DFT results

Task: estimate the PBEsol+DMFT result for Mo₂RuAl₃ in P6₃/mmc, #194.
Answer: electronic heat capacity coefficient γ 9.102 mJ/(mol K²)

Task: estimate the r2SCAN result for LuRuGa₂ in P2₁/m, #11.
Answer: energy above hull 19 meV/atom, cohesive energy 4.68 eV/atom, states at Fermi level 0.43 per eV per atom, unenhanced Sommerfeld coefficient 4.04 mJ/(mol K²) and density 9.97 g/cm³

Task: estimate the PBEsol+DMFT result for NdFeSi₃ in Fmm2, #42.
Answer: electronic heat capacity coefficient γ 5.280 mJ/(mol K²)

Task: estimate the r2SCAN result for Pd12AlBi3 in P4/mmm.
Answer: energy above hull 16 meV/atom, cohesive energy 4.05 eV/atom, states at Fermi level 0.49 per eV per atom, unenhanced Sommerfeld coefficient 18.6 mJ/(mol K²), density 12.11 g/cm³ and formation energy with spin-orbit coupling -0.286 eV/atom

Task: estimate the r2SCAN result for Tm₃Co₄Ge₁₃ in Pm-3n, #223.
Answer: energy above hull 66 meV/atom, states at Fermi level 0.29 per eV per atom, unenhanced Sommerfeld coefficient 13.8 mJ/(mol K²) and density 8.59 g/cm³

Q: What does r2SCAN+rVV10 give for amorphous Se₀.₆Ge₀.₂₃As₀.₁₇ (remark: a learned potential made the glass)?
A: The vibrational entropy at 300 K is 4.82 k_B per atom and the zero-point energy is 28.0 meV/atom.

Task: estimate the PBEsol+DMFT result for PtPdSb₄ in P4/mmm, #123.
Answer: electronic heat capacity coefficient γ 4.668 mJ/(mol K²)

Q: What does r2SCAN give for Sc₈AlC₄ in I4/m, #87?
A: The energy above hull is 97 meV/atom, the cohesive energy is 5.64 eV/atom, the states at Fermi level is 0.58 per eV per atom, the unenhanced Sommerfeld coefficient is 17.7 mJ/(mol K²) and the density is 3.23 g/cm³.

Task: estimate the PBEsol+DMFT result for La₂Co₂Al in Immm, #71.
Answer: electronic heat capacity coefficient γ 9.880 mJ/(mol K²)

Q: What does PBEsol+DMFT give for TaW₄MoN₆ in P-6m2, #187 (+3% biaxial strain in the (11-20) plane)?
A: The electronic heat capacity coefficient γ is 15.14 mJ/(mol K²).

Task: estimate the first-order quasi-harmonic phonons in HSE06 (with r2SCAN's k-mesh correction) result for TiN.
Answer: mean linear thermal expansion at 300 K by HSE06 6.9 10⁻⁶/K, mean linear thermal expansion from 300 to 1000 K by HSE06 8.5 10⁻⁶/K, mean Grüneisen parameter at 300 K by HSE06 1.91, thermal pressure coefficient at 300 K by HSE06 6.25 MPa/K, Reuss bulk modulus at 300 K by HSE06 300.3 GPa and heat capacity at constant pressure at 300 K by HSE06 37.4 J/(mol K)
Measurements on TiN (Fm-3m) find a linear thermal expansion coefficient of 9.35 10⁻⁶/K (298 to 1373 K), a bulk modulus of 277 GPa and a heat capacity of 37.22 J/(mol K) (300 K).

Task: estimate the r2SCAN result for Zr₃Rh₂Si₄ in C2/m, #12.
Answer: energy above hull 42 meV/atom, cohesive energy 6.16 eV/atom, states at Fermi level 0.38 per eV per atom, unenhanced Sommerfeld coefficient 8.10 mJ/(mol K²) and density 6.67 g/cm³

Task: estimate the r2SCAN result for Ti₂Ni₉Ir in C2/m, #12.
Answer: energy above hull 54 meV/atom, cohesive energy 5.16 eV/atom, states at Fermi level 0.86 per eV per atom, unenhanced Sommerfeld coefficient 24.4 mJ/(mol K²), density 9.86 g/cm³ and formation energy with spin-orbit coupling -0.297 eV/atom

Q: What does r2SCAN give for Ca₃W₂N₆ in I4/mmm, #139?
A: The energy above hull is 0.0 meV/atom, the cohesive energy is 5.73 eV/atom, the states at Fermi level is 0.08 per eV per atom, the unenhanced Sommerfeld coefficient is 2.1 mJ/(mol K²), the density is 6.39 g/cm³ and the formation energy with spin-orbit coupling is -1.092 eV/atom.

Task: estimate the r2SCAN+U result for Ba₃MnSb₂O₉ in P-3m1, #164.
Answer: isochoric heat capacity (50 K) 63 J/(mol K), isochoric heat capacity (100 K) 158 J/(mol K), isochoric heat capacity (200 K) 262 J/(mol K), isochoric heat capacity (298 K) 309 J/(mol K), isochoric heat capacity (600 K) 356 J/(mol K) and isochoric heat capacity (1000 K) 368 J/(mol K)

Q: What does r2SCAN+U give for BaCr₂O₄ in Pmmn, #59?
A: The isochoric heat capacity (50 K) is 18.9 J/(mol K), the isochoric heat capacity (100 K) is 46.9 J/(mol K), the isochoric heat capacity (200 K) is 102.2 J/(mol K), the isochoric heat capacity (298 K) is 133.0 J/(mol K), the isochoric heat capacity (600 K) is 162.4 J/(mol K) and the isochoric heat capacity (1000 K) is 170.1 J/(mol K).

Q: What does r2SCAN+rVV10, harmonic give for Cu₂GeTe₂Se in Imm2, #44?
A: The top of the phonon spectrum by r2SCAN is 232 cm⁻¹, the vibrational entropy at 298 K by r2SCAN is 237.0 J/(mol K), the most imaginary phonon (negative, or 0 if there is none) by r2SCAN is 0 cm⁻¹, the root-mean-square displacement of Ge along one axis at 0 K by r2SCAN is 0.0443 Å, the mean frequency of Ge's vibrations by r2SCAN is 163 cm⁻¹ and the mean force constant of Ge by r2SCAN is 132 N/m.

Q: What does PBEsol+DMFT give for Co₂C in Pnnm, #58?
A: The electronic heat capacity coefficient γ is 9.666 mJ/(mol K²).

Q: What does r2SCAN give for Y₁₀In₃Te₃ in P-62m, #189?
A: The energy above hull is 14 meV/atom, the cohesive energy is 4.31 eV/atom, the states at Fermi level is 0.45 per eV per atom, the unenhanced Sommerfeld coefficient is 17.1 mJ/(mol K²), the density is 5.94 g/cm³ and the formation energy with spin-orbit coupling is -0.863 eV/atom.

Task: estimate the r2SCAN result for Co₃Ni₄ in I4/mmm, #139.
Answer: vibrational entropy (50 K) 7.0 J/(mol K), vibrational entropy (100 K) 44.1 J/(mol K), vibrational entropy (200 K) 127.4 J/(mol K), vibrational entropy (298 K) 188.3 J/(mol K), vibrational entropy (600 K) 304.5 J/(mol K) and vibrational entropy (1000 K) 392.7 J/(mol K)

Task: estimate the PBEsol+DMFT result for L10 CoPt in P4/mmm (+0.5% uniaxial strain along [001]).
Answer: electronic heat capacity coefficient γ 36.94 mJ/(mol K²)

Task: estimate the r2SCAN result for Cr3RuN in Pm-3m.
Answer: energy above hull 192 meV/atom, cohesive energy 4.46 eV/atom, states at Fermi level 0.93 per eV per atom, unenhanced Sommerfeld coefficient 10.95 mJ/(mol K²) and density 7.63 g/cm³

Q: What does r2SCAN give for Ca₂PtIrN₂ in Pmmm, #47?
A: The energy above hull is 0.0 meV/atom, the cohesive energy is 5.23 eV/atom, the states at Fermi level is 0.27 per eV per atom, the unenhanced Sommerfeld coefficient is 3.78 mJ/(mol K²), the density is 8.20 g/cm³ and the formation energy with spin-orbit coupling is -0.794 eV/atom.

Task: estimate the r2SCAN+U, harmonic, at constant volume result for Mg₂Ni₃O₈ in C2/m, #12.
Answer: harmonic heat capacity at 298 K by r2SCAN+U 222 J/(mol K)

Task: estimate the PBEsol+DMFT result for HfNi₂Al₅ in I4/mmm, #139 (-4.5% biaxial strain in the (001) plane).
Answer: electronic heat capacity coefficient γ 4.720 mJ/(mol K²)

Task: estimate the r2SCAN result for CaMg2Zn in Cmcm.
Answer: energy above hull 64 meV/atom, cohesive energy 1.86 eV/atom, states at Fermi level 0.52 per eV per atom, unenhanced Sommerfeld coefficient 4.96 mJ/(mol K²) and density 2.62 g/cm³

Q: What does r2SCAN give for Pd₈PtSb₂ in Immm, #71?
A: The energy above hull is 21 meV/atom, the cohesive energy is 4.27 eV/atom, the states at Fermi level is 0.53 per eV per atom, the unenhanced Sommerfeld coefficient is 13.6 mJ/(mol K²), the density is 11.84 g/cm³ and the formation energy with spin-orbit coupling is -0.300 eV/atom.

Q: What does r2SCAN give for BaAg2SiS4 in I222?
A: The isochoric heat capacity (50 K) is 73.6 J/(mol K), the isochoric heat capacity (100 K) is 120.0 J/(mol K), the isochoric heat capacity (200 K) is 163.2 J/(mol K), the isochoric heat capacity (298 K) is 180.0 J/(mol K), the isochoric heat capacity (600 K) is 194.4 J/(mol K) and the isochoric heat capacity (1000 K) is 197.6 J/(mol K).

Q: What does r2SCAN give for CaLa₂YS₄ in P2/m, #10?
A: The energy above hull is 30 meV/atom, the cohesive energy is 5.61 eV/atom, the states at Fermi level is 0.43 per eV per atom, the unenhanced Sommerfeld coefficient is 8.08 mJ/(mol K²) and the density is 4.69 g/cm³.

Q: What does r2SCAN give for MgSnPBi in I212121?
A: The lowest optical phonon at the zone centre (negative if imaginary) is 54.89 cm⁻¹, the mean linear thermal expansion coefficient at 300 K is 4.449 10⁻⁶/K, the mean Grüneisen parameter at 300 K is 0.467, the heat capacity at constant pressure at 300 K is 93.12 J/(mol K) and the entropy at 298.15 K is 148.76 J/(mol K).

Q: What does r2SCAN give for La4CoCu in P21/m?
A: The energy above hull is 63 meV/atom, the cohesive energy is 4.08 eV/atom, the states at Fermi level is 1.01 per eV per atom, the unenhanced Sommerfeld coefficient is 14.34 mJ/(mol K²) and the density is 6.55 g/cm³.

Q: What does r2SCAN give for WFe₄Pt in F-43m, #216?
A: The energy above hull is 148 meV/atom, the cohesive energy is 5.39 eV/atom, the states at Fermi level is 0.70 per eV per atom, the unenhanced Sommerfeld coefficient is 9.84 mJ/(mol K²), the density is 13.16 g/cm³ and the formation energy with spin-orbit coupling is 0.009 eV/atom.